GeMoO4 (I41md) by r²SCAN+U => magnetic moment 2.00 μB/formula unit
Cs4Fe3O12 (P-1) by r²SCAN+U (remark: the magnetic order is undecided) => magnetic moment 3.80 μB/formula unit
Sc2CoSn2 (Ibam) by r2SCAN => magnetic moment 0.00 μB/formula unit
CaAl2Sb2O7 (R32) by r2SCAN => magnetic moment 0.00 μB/formula unit
NaLiMn3Te4 (Cm) by HSE06 (remark: another spin order may be lower) => magnetic moment 15.00 μB/formula unit
Al2PtRu2IrMn2 (P-4m2) by r2SCAN (remark: another spin order may be lower) => magnetic moment 7.17 μB/formula unit
gallium monoselenide (GaSe) (Pnnm) by HSE06+D3 => magnetic moment 0.00 μB/formula unit
Th4Mn6Ge4C3 (Pmmm) by r2SCAN (remark: the magnetic order is undecided) => magnetic moment 0.61 μB/formula unit
AsNF8 (P1) by r²SCAN+D4 => magnetic moment 0.00 μB/formula unit
Mn2PdAgAs2 (P-4m2) by PBEsol (remark: not the ground state) => magnetic moment 7.95 μB/formula unit
Pt5Rh4Ni (Pmmm) by r2SCAN => magnetic moment 0.00 μB/formula unit
K3ScSi2O7 (P63/mmc) by PBE0 => magnetic moment 0.00 μB/formula unit